Computed values

Calculations on Ni2RuZnN (space group P4/mmm) with r2SCAN yield a bare intraband plasma frequency ħω_p of 4.02 eV, a lowest principal unscreened plasma frequency of 2.49 eV, a position of the lowest plasmon resonance of 14.59 eV, an α$_{s}$ (opaque sample) of 46 %, a daylight transmittance of a 10 nm film of 30 % and a hyperbolic window width of 0.29 eV.